Calculated properties

| formula | symmetry | theory | result |
|---|---|---|---|
| BaSiF6 | Fm-3m | LDA | unit cell volume 603.9 Å³; number of formula units Z 4 |
| Rh₇As | Fm3̄m | r²SCAN | unit cell volume (Z = 4) 442.6 Å³; volume per atom 13.83 Å³ |
| Sr₂AgMg | P4/mmm | MS2 | unit cell volume (Z = 1) 131.0 Å³ |
| CaLaAlO₄ | I4mm | r2SCAN+rVV10 | unit cell volume (14 atoms) 167.8 Å³; volume per atom 11.99 Å³ |
| Ge5Si | P21 | GFN1-xTB (tight binding) | unit cell volume (Z = 2) 263.7 Å³ |
| Pd₃AgCu₂ | P3̄m1 | optB88-vdW | unit cell volume (Z = 1) 89.24 Å³; volume per atom 14.87 Å³ |
| In₄O₄SeS | P6̄m2 | r²SCAN | unit cell volume 153.6 Å³; number of formula units Z 1 |
| K₃Y₃AgMg₄GaSe₃S₉ | P1 | r²SCAN | unit cell volume 602.2 Å³; number of formula units Z 1 |
| CuO | I4/m | r2SCAN+U | unit cell volume 183.5 Å³; number of atoms in the cell 16 |
| SbRhF6 | R-3 | HSE06 | unit cell volume (hexagonal axes) 390.2 Å³; number of formula units Z 3; volume per atom 16.26 Å³ |
| TlAsSe₂ | P2₁/c | rev-vdW-DF2 | unit cell volume (64 atoms) 1772 Å³ |
| Mg₄WTe₃O₁₆ | C2 | PBEsol | unit cell volume (48 atoms) 530.6 Å³ |
| Rb₂O₆IBr | R3m | SevenNet-l3i5 (machine-learned potential) | unit cell volume (hexagonal axes) 604.1 Å³; number of formula units Z 3; volume per atom 20.14 Å³ |
| HfZrSiN₃ | P3m1 | LDA | unit cell volume 60.26 Å³; number of formula units Z 1 |
| LaYAsTe | R3m | r2SCAN+rVV10 | unit cell volume (hexagonal axes) 347.9 Å³; number of atoms in the cell 12 |
| Tl₃MoBrF₅ | Cm | r2SCAN+U | unit cell volume (Z = 2) 440.8 Å³ |
| Tl₂CrPu₃O₁₂ | C2/m | r²SCAN | unit cell volume (Z = 2) 607.3 Å³ |
| HgTh₂N₂Se₂ | P4₂/nmc | HSE06 | unit cell volume 309.0 Å³; number of formula units Z 2 |
| NaAuIn₂ | Cmcm | r²SCAN | unit cell volume 370.2 Å³; number of formula units Z 4 |
| SnGeF4 | P212121 | r2SCAN+rVV10 | unit cell volume 399.4 Å³; number of atoms in the cell 24 |
| TiO₂ | P3₂21 | Buckingham (force field) | unit cell volume 192.6 Å³; number of atoms in the cell 9; volume per atom 21.40 Å³ |
| SnTa2S4Se2 | C2/m | HSE06+D3(BJ) | unit cell volume (Z = 2) 362.1 Å³; volume per atom 20.11 Å³ |
| HfZrI₈ | P2 | PET-MAD-S 1.6+D3(BJ) (machine-learned potential) | unit cell volume (10 atoms) 401.2 Å³ |
| Ni₇Zn | Fm3̄m | r²SCAN | unit cell volume 344.0 Å³; number of formula units Z 4 |
| Ta₂ReAu₃ | P4/mmm | r²SCAN | unit cell volume 102.2 Å³; number of atoms in the cell 6; volume per atom 17.04 Å³ |
| tetragonal LaFeAsO | - | r²SCAN | unit cell volume 146.4 Å³; number of atoms in the cell 8; volume per atom 18.30 Å³ |
| MnFe₅Ni₂ | Pmmm | MACE-MPA-0 (machine-learned potential) | unit cell volume (Z = 1) 94.30 Å³ |
| NbZnPt₂ | P4/mmm | PET-OMat-S (machine-learned potential) | unit cell volume (Z = 1) 63.33 Å³ |
| Na₂CuSb | F4̄3m | HSE06 | unit cell volume (Z = 4) 328.6 Å³ |
| Ca₄SnSiO₈ | Cmmm | rigid-ion Morse (force field) | unit cell volume (28 atoms) 342.2 Å³ |
| WNbSi4 | Cmmm | PBE | unit cell volume 170.4 Å³; number of formula units Z 2; volume per atom 14.20 Å³ |
| TiNi2Cd | Fm-3m | r²SCAN | unit cell volume 219.8 Å³; number of formula units Z 4 |